First-principles data

At the DFT (r2SCAN) level, LaTaN2 in R-3m, #166 shows a L* value of 86, an a* coordinate in CIELAB color space of -5, a CIELAB yellow-blue coordinate b* of 37 and a CIE 1976 a,b chroma of 37. At the DFT (r2SCAN) level, CrNiPt2 in P4/mmm, #123 shows a Bader volume averaged over Cr sites of 9.4 Å3, a Bader volume averaged over Ni sites of 10.6 Å3 and a Bader volume averaged over Pt sites of 17.3 Å3. According to hybrid DFT (HSE06), a two-dimensional (2D) nanosheet of AlSiTe in R-3m, #166 (2 layers) has an electron effective mass m* of 1.20 m_0. At the r2SCAN+rVV10 level, Ba6Sb2N in Cmce, #64 shows a Bader partial charge averaged over Ba sites of 1.05 e, a Bader partial charge averaged over Sb sites of -1.96 e and a Bader partial charge averaged over N sites of -1.84 e. At the rVV10 level, Pb4F4I3Br in I4mm, #107 shows a lowest zone-centre optic mode frequency (negative when imaginary) of 41.33 1/cm. At the DFT-PBEsol level, Hg2BiSbAs2 in Pm (1 + 1 superlattice) shows a density of 9.121 g/cm3, an average nearest-neighbour interatomic distance of 2.828 Å, a cell length a of 6.359 Å, a unit-cell edge length b of 3.956 Å, a cell length c of 6.854 Å and a β angle of the conventional unit cell of 111.4 degrees. According to DFT (r2SCAN), Sc8CN3 in R-3m, #166 has a formation energy of -1.22 eV atom⁻¹. At the r2SCAN+rVV10 with HSE06 band edges level, substitutional Co on the In site (CoIn) in InAl4Sb5 in Imm2, #44 shows an E_ZPL (hole capture, initial charge -2) of 1.35 eV, an E_rel (h⁺ capture at q = -2) of 0.12 eV, a mean phonon energy E_ph for capture of a hole by the -2 charge state of 18 meV, a lower bound on the Huang–Rhys factor S for hole capture in charge state -2 of 6.6, a classical energy barrier for hole capture by multiphonon emission at charge -2 of 3.19 eV and an E_em (radiative h⁺ capture, initial charge -2) of 1.23 eV. At the DFT (r2SCAN) level, Lu3ScB8 in P6/mmm (+2% biaxial strain in the (11-20) plane) shows a DOS near E_F (about ±0.4 eV) of 0.271 states/eV per atom, a strain energy per atom of 12.43 meV per atom and a mean in-plane stress σ_∥ (positive = tensile) of 8.752 GPa. According to r2SCAN+rVV10, Mg3In4Bi5 in C2/m, #12 has a barycentre of the filled part of the Bi 6p band referenced to the Fermi energy of -2.60 eV. At the DFT (r2SCAN) level, BaLa2Ni4Ga2 in C2/m, #12 shows a shortest Ni–Ga bond length of 2.40 Å, a shortest La–Ni bond length of 2.94 Å and a shortest Ba–Ni bond length of 2.99 Å. At the DFT (r2SCAN) level, MoNi2B4 in Immm, #71 shows a partial DOS of Mo 4d states at E_F per eV and Mo atom of 0.75, a partial DOS of Ni 3d states at E_F per eV and Ni atom of 0.68 and a partial DOS of B 2p states at E_F per eV and B atom of 0.16. According to r2SCAN+rVV10, GdNbO4 (110) covered by Ca4P2O (001) has a work per unit area to separate the interface into two free surfaces of 1.27 J m-2, a minimum atom–atom distance between film and substrate of 2.25 Å and an interface dipole Δ of 2.21 eV. According to r2SCAN+rVV10 shifted to the HSE06 gap, CuHgSCl in Pbam, #55 has a refractive index n_a at 589 nm of 2.94, a refractive index for 589 nm light polarised parallel to the b-axis of 2.70 and a refractive index n in the crystallographic c direction at λ = 589 nm of 2.40. At the DFT (LDA) level, BaCu in Cmcm shows a DOS near E_F (about ±0.2 eV) of 0.649 states/eV per atom and a ⟨v_F⟩ of 4.660 10⁵ m/s. At the r2SCAN with HSE06 band edges level, substitutional N on the O site (NO) in SrSnSi3O9 in P-6c2, #188 (site 6k at 0.42 0.29 0.25) (remark: further charges may be stable) shows an acceptor ionization energy (0/−) of 2.78 eV and a (0/−) charge transition level below the CBM of 2.95 eV.